| compound | symmetry | theory | volume of the conventional unit cell (Z = 4) [Å³] | volume per atom [Å³] |
|---|---|---|---|---|
| TlRbBr₄ | I4₁/a, #88 | r²SCAN+rVV10 | 890.9 | 37.12 |